Computed values

SevenNet-l3i5 (machine-learned potential) run on Cd2OSe in Pnma finished: cell volume = 343.4 Å³, number of formula units Z = 4
PBEsol run on fluorite CdF2 in Fm-3m finished: cell volume (Z = 4) = 157.9 Å³, volume per atom = 13.16 Å³
PBEsol run on In3NAsSb in Cm finished: cell volume = 304.5 Å³, number of formula units Z = 2, volume per atom = 25.37 Å³
r2SCAN+rVV10 run on Ni3S in Cmcm finished: cell volume (16 atoms) = 183.2 Å³